Calculated properties

Q: What does r²SCAN give for Y3Cu4Si2 (space group C2/m, no. 12)?
A: The enthalpy of formation is -0.5 eV per atom.

Task: estimate the r²SCAN result for Zn4Ga4Al (space group I4/mmm).
Answer: enthalpy of formation 0.1 eV per atom

Q: What does PET-OMAD-S (machine-learned potential) give for YGe2 (space group C2/m, no. 12)?
A: The enthalpy of formation is -0.6 eV per atom.

Task: estimate the r²SCAN+rVV10 result for Sc3Ni5Cu7Cd3 (space group P3m1, no. 156).
Answer: enthalpy of formation -0.3 eV per atom

Q: What does r²SCAN give for HfCu3Zn (space group P21/m, no. 11)?
A: The enthalpy of formation is -0.1 eV per atom.

Q: What does r²SCANh give for Ba3Nb6Si4O26 (space group P31m, no. 157)?
A: The enthalpy of formation is -3.1 eV per atom.

Q: What does r²SCAN give for ScPd2Si2 (space group I4/mmm, no. 139)?
A: The enthalpy of formation is -0.8 eV per atom.

Task: estimate the r²SCAN+rVV10 result for ScTiSn (space group P4/nmm, no. 129).
Answer: enthalpy of formation -0.6 eV per atom

Task: estimate the r²SCAN result for Hf2ZrTaN (space group P4/mmm).
Answer: enthalpy of formation -0.8 eV per atom

Task: estimate the r²SCAN result for MgAl3GeN5 (space group Pm, no. 6).
Answer: enthalpy of formation -1.3 eV per atom

Task: estimate the r²SCAN result for W17O47 (space group P2/m, no. 10).
Answer: enthalpy of formation -2.3 eV per atom

Q: What does r²SCAN+U give for Gd3YFe4O12 (space group Pm)?
A: The enthalpy of formation is -2.8 eV per atom.

Q: What does AM05 give for Ag4In (space group R-3m) (remark: doubtful: it includes the strain energy of another functional's geometry)?
A: The enthalpy of formation is 0.0 eV per atom.

Task: estimate the r²SCAN result for Sc4RuCu (space group P4/mmm, no. 123).
Answer: enthalpy of formation -0.3 eV per atom

Q: What does r²SCAN give for Sr2IrCuIn4 (space group Amm2, no. 38)?
A: The enthalpy of formation is -0.5 eV per atom.

Q: What does LDA give for α-ferric oxide (space group R-3c, no. 167)?
A: The enthalpy of formation is -1.5 eV per atom.
Experimentally, it has a formation enthalpy of -824.2 kJ/mol (α, 298 K).

Q: What does r²SCAN+rVV10 give for Na3Mn2ZrTe6 (space group C2/m, no. 12)?
A: The enthalpy of formation is -0.9 eV per atom.

Q: What does HSE06 give for RbCs2K2F5 (space group C2/m, no. 12)?
A: The enthalpy of formation is -2.7 eV per atom.

Task: estimate the r²SCAN+rVV10 result for Ba5CaTe6 (space group C2/m, no. 12).
Answer: enthalpy of formation -2.1 eV per atom

Task: estimate the HSE06 result for BaLa (space group P-3m1).
Answer: enthalpy of formation 0.1 eV per atom

Task: estimate the r²SCAN+U result for RaCuOsO5 (space group C2/c).
Answer: enthalpy of formation -1.6 eV per atom

Task: estimate the PBEsol+D3 result for Li4CaN2 (space group I41/amd).
Answer: enthalpy of formation -0.8 eV per atom

Task: estimate the PBEsol result for Tc2N (space group P63/mmc).
Answer: enthalpy of formation -0.3 eV per atom

Q: What does HSE06 give for YPtAl (space group P-62m)?
A: The enthalpy of formation is -1.3 eV per atom.

Task: estimate the PBEsol result for RuCo2Ni2Al5 (space group Cm, no. 8) (remark: doubtful: it relaxed to a cell whose proportions differ from the given one's by over 8%).
Answer: enthalpy of formation -0.6 eV per atom

Task: estimate the r²SCAN result for CuZn(SO4)2 (space group P21/c, no. 14).
Answer: enthalpy of formation -1.4 eV per atom

Q: What does MACE-MPA-0 (machine-learned potential) give for niobium pentoxide (Nb2O5) (space group Pbam, no. 55)?
A: The enthalpy of formation is -2.7 eV per atom.
Experiment gives Nb2O5 (phase not stated) a formation enthalpy of -463.2 kcal/mol (298 K).

Task: estimate the HSE06 result for TaNb3Au (space group Cmmm).
Answer: enthalpy of formation -0.1 eV per atom

Task: estimate the LDA result for IrIn2 (space group I4/mcm, no. 140) (remark: doubtful: it includes the strain energy of another functional's geometry).
Answer: enthalpy of formation -0.2 eV per atom

Q: What does vdW-DF2 give for NbSn2PtS8 (space group P2/m, no. 10) (remark: doubtful: it includes the strain energy of another functional's geometry)?
A: The enthalpy of formation is -0.6 eV per atom.

Task: estimate the r²SCAN+U+rVV10 result for Rb2MnCl6 (space group Fm-3m, no. 225).
Answer: enthalpy of formation -1.7 eV per atom

Task: estimate the r²SCAN result for KGa(SeO3)2 (space group Pnma).
Answer: enthalpy of formation -1.4 eV per atom